Computed values

Compound	Symmetry	Case	Functional	Remark	Result
La$_{4}$PdPt$_{2}$	C2/m, monoclinic	-	r²SCAN	-	average volume per atom 30 Å³/atom
RbThTe2Br	P21/m	-	r²SCAN+rVV10	-	avg. Bader vol. (Rb) 29.4 Å^3; avg. Bader vol. (Th) 23.7 Å^3; avg. Bader vol. (Te) 50.9 Å^3; avg. Bader vol. (Br) 45.3 Å^3
Rb2CaMgAs2	P-4m2	-	N12	-	softest optical mode frequency at q = 0 (negative if unstable) 63.79 cm⁻¹
InSbSSe$_{2}$	P3m1, trigonal	-	rVV10	-	directional harmonic mean hole mass ⟨1/m$_{h}$*⟩⁻¹ 0.424 mₑ; modulus of rigidity (Hill average) 11.49 GPa; Hill-averaged Young's modulus 31.29 GPa; C$_{11}$ 71.99 GPa; C$_{12}$ 40.49 GPa
Au$_{9}$Sn(1 0 0) surface	C2/m, monoclinic	4.7-Å-thick slab	LDA	-	work function Φ 5.3 eV
Ir$_{5}$In$_{6}$	Immm, orthorhombic	193Ir Mössbauer spectroscopy	r²SCAN	-	average Mössbauer isomer shift (IS) referenced to iridium metal -1.45 mm/s
Na$_{2}$TlRhCl$_{6}$	R3, rhombohedral	-	r²SCAN+rVV10	-	band center ε_3p − E$_{VBM}$ of occupied Cl states -2.58 eV
quadruple perovskite CaPd$_{3}$V$_{4}$O$_{12}$(1 1 0) surface	-	2 O termination above O	r²SCAN	-	avg. surface energy γ$_{s}$ 0.95 J m-2; average of the principal surface stresses (mean of both faces, tension positive) 0.8 N/m
TiSi$_{2}$O$_{6}$	C2/c, monoclinic	Ta$_\text{Ti}$	r²SCAN, against HSE06's band edges	-	E$_{C}$ − E$_{D}$ 1.29 eV; deepest defect level measured from the nearest band edge 1.29 eV
WCrPt$_{14}$	P4/mmm, tetragonal	-	r²SCAN	-	magnetic moment per atom 0.0 μ_B/atom
SbS$_{2}$	C2/m, monoclinic	-0.5% (001) biaxial strain	DD-r²SCANH	-	calculated bandgap energy 1.3 eV
Al4Sb3As	R-3m	-	PET-MAD-S 1.6 (machine-learned potential)	without LO-TO splitting	top zone-centre optical mode 272 cm⁻¹
SnTi$_{2}$CGe$_{2}$	I$\bar{4}$m2, tetragonal	in the unit cell of SnSi$_{2}$CGe$_{2}$	LDA	-	N(E) within ~0.2 eV of E$_{F}$ 0.462 states/eV per atom
CaY$_{2}$SnO$_{6}$	R$\bar{3}$, rhombohedral	-	r²SCAN shifted to the HSE06 gap	-	long-wavelength index of refraction 1.88; high-frequency dielectric constant 3.53; n at 589 nm 1.91; long-wavelength Δn 0.043; Δn at 589 nm 0.045; Abbe coefficient 44
Ga$_{3}$BN$_{2}$P$_{2}$	P$\bar{4}$m2, tetragonal	-	MACE-MPA-0 (machine-learned potential)	-	enthalpy of formation -0.2 eV atom⁻¹
AgAlSe$_{2}$O$_{8}$	C2/m, monoclinic	-	PET-MAD-S 1.6 (machine-learned potential)	-	softest optical mode frequency at q = 0 (negative if unstable) 48.78 cm⁻¹